Within HSE, interstitial C in amorphous AlN (remark: this method missed its lab check in oxides; a learned potential made the glass; often inside a band) is found to have a standard deviation over sites of the vertical level above valence band (charge -1 to -2) of 0.36 eV. TlAgPuBr5 (space group C2/c) was studied in r²SCAN+U, where its mean Bader charge (Tl) equals 0.75 e, its mean Bader charge (Ag) equals 0.51 e, its mean Bader charge (Pu) equals 1.95 e and its mean Bader charge (Br) equals -0.64 e. Within PBEsol+SOC, MoRu3Co2 (space group P-6m2, no. 187) is found to have a density of states within about 0.2 eV of the Fermi level of 1.098 states/eV per atom, a largest spin moment on one atom of 1.037 μB and a largest orbital moment on one atom, in size of 0.058 μB. Hf2FeRu (space group P4/mmm, no. 123) was studied in r²SCAN, where its reflectance (450 nm) equals 51 %, its reflectance (550 nm) equals 48 %, its reflectance (633 nm) equals 48 % and its reflectance (650 nm) equals 47 %. non-crystalline Mg0.5Si0.5O0.75N0.5 was studied in r²SCAN+rVV10 (remark: a learned potential made the glass), where its harmonic heat capacity (500 K) equals 1.02 J/(g K) and its harmonic heat capacity (600 K) equals 1.08 J/(g K). Sr8Ga2Sn (space group C2/m, no. 12) was studied in r²SCAN (remark: metallic, and in good metals electrons carry most of the heat), where its bulk over shear modulus equals 1.68, its longitudinal sound speed equals 3.10 km/s, its transverse sound speed equals 1.79 km/s, its mean sound speed equals 1.98 km/s, its Debye temperature equals 174 K and its minimum lattice thermal conductivity equals 0.32 W/(m K). An oxygen-for-sulfur substitution (OS) (site 2 of 2) in ordered Mg0.5Zn0.5S (space group Pna2_1, no. 33) (1 out of 16) was studied in revPBE0, where its calculated widest gap near the Fermi level equals 4.370 eV and its calculated gap between filled and empty levels equals 4.370 eV. half-Heusler ScRhTe was studied in r²SCAN (remark: signs depend on the cell's orientation), where its Pockels coefficient (r41) equals 5.49 pm/V. In0.0625Al0.6875Ga0.25N/AlN on AlN(0001) was studied in HSE06 + SOC, where its electron barrier from the first layer into the second equals 0.857 eV, its calculated first layer's gap equals 4.302 eV and its calculated second layer's gap equals 5.636 eV. C14H18O12S2Zn (space group P-1, no. 2) was studied in r²SCAN+rVV10, where its shear modulus equals 9.9 GPa, its Young's modulus equals 26.6 GPa, its Poisson ratio equals 0.34, its density equals 1.97 g/cm³, its hydrostatic bulk modulus equals 23.7 GPa and its universal anisotropy index equals 11. Sc5Sb4Se (space group R-3m, no. 166) was studied in r²SCAN+rVV10, where its volume equals 24 Å³/atom. Within r²SCAN+rVV10, La6Ir2SeS3 (space group C2/m) is found to have a field gradient Vzz (Se) of 1.84 ×10²¹ V/m² and a field gradient's asymmetry (Se) of 0.42. Within Boltzmann equation in r²SCAN, CdGeTeO6 (space group P312, no. 149) (temperature: 300) is found to have a mean lattice thermal conductivity in r2SCAN at 300 K of 9.2 W/(m K), a lattice thermal conductivity in its worst direction at 300 K by the Boltzmann equation in r2SCAN of 5.90 W/(m K), a ratio of the best direction's lattice thermal conductivity to the worst's at 300 K by the Boltzmann equation in r2SCAN of 1.83, a mean width of the phonons, as a share of their frequency, at 300 K by the Boltzmann equation in r2SCAN of 1.04 % and a share of the lattice thermal conductivity that is tunnelling between modes at 300 K by the Boltzmann equation in r2SCAN of 2.14 %. Ir-193 Moessbauer spectrometry of WCrRhIr (space group Pmmm, no. 47) was studied in r²SCAN, where its isomer shift against Ir metal (Ir) equals 1.25 mm/s. Within r²SCAN, LaCu9Si4 (space group I4/mcm, no. 140) is found to have a states at the Fermi level per eV per atom of its element (La 5d) of 0.47, a states at the Fermi level per eV per atom of its element (La 4f) of 0.059, a states at the Fermi level per eV per atom of its element (Cu 3d) of 0.072 and a states at the Fermi level per eV per atom of its element (Si 3p) of 0.25. Within r²SCAN, Ag2BeSnS4 (space group I-4, no. 82) (remark: signs depend on the cell's orientation) is found to have an electrons' part of the Pockels coefficient (r41) of -2.29 pm/V, an electrons' part of the Pockels coefficient (r63) of -2.23 pm/V, an electrons' part of the Pockels coefficient (r13) of -3.11 pm/V and an electrons' part of the Pockels coefficient (r51) of -3.20 pm/V. Within r²SCAN, Y2GeI2 (space group R-3m, no. 166) (temperature: 900, carriers: electrons, doping: 19) is found to have a ratio of the best axis's peak power factor with electrons at 900 K by AMSET to the worst axis's at that doping of 165.1, a peak figure of merit with electrons at 900 K for an assumed lattice of 1.38, an electrons' deformation potential of 2.0 eV and an electronic permittivity, as AMSET was given it of 10.1. Within r²SCAN, Zr5InPb3 (space group P6_3/mcm, no. 193) is found to have a colour CIELAB (L*) of 75, a colour CIELAB (a*) of 2, a colour CIELAB (b*) of 2 and a colour CIELAB (C*) of 3. Within r²SCAN, dicalcium hexaborate (space group P2_1/c, no. 14) is found to have a hole mass (at 2° from c) of 1.6 m_e, a hole mass (at 2° from the normal to the bc plane) of 19 m_e and a hole mass (along b) of 28 m_e. The (010) surface of CuGeSiP3 (space group Cm) (3.7 Å film) was studied in r²SCAN, where its surface electron affinity equals 4.4 eV. NiFeIrO6 (space group P-31c, no. 163) was studied in r²SCAN+U, where its formation energy equals -1.0 eV/atom. Within r²SCAN, PdRuF6 (space group P-31c) is found to have an elastic constant (C11) of 66.5 GPa, an elastic constant (C12) of 30.7 GPa, an elastic constant (C13) of 40.0 GPa, an elastic constant (C33) of 82.2 GPa, an elastic constant (C44) of 34.3 GPa and an elastic constant (C15) of -6.0 GPa. Within r²SCAN+U, VAs2O7 (space group P21) is found to have an energy above hull of 7 meV/atom and a density of 3.78 g/cm³. Within evGW0@r²SCAN, CaBeGe (space group F-43m, no. 216) is found to have a calculated band gap of 1.1 eV.